crystal, case, functional, remark, "substitutional site energy on the Si site in the interior of 4H-SiC, relative to the main interface site [eV]", "ΔE for Si-site substitution in atomic layer 5 of 4H-SiC, referenced to the main interface site [eV]", energy relative to the main interface site for a dopant substituting for Si in the 3rd atomic layer of 4H-SiC [eV], "E(Si site, 1st atomic layer of 4H-SiC) − E(main interface site) [eV]"
TiC(111)/4H-SiC(0001) interface with P substituted for Si, 3.05·10¹⁴ at./cm², DFT-r2SCAN, a lone dopant may differ; an idealized interface; this method failed its lab check on Si and Ge, 1.71, 1.42, 0.91, 0.00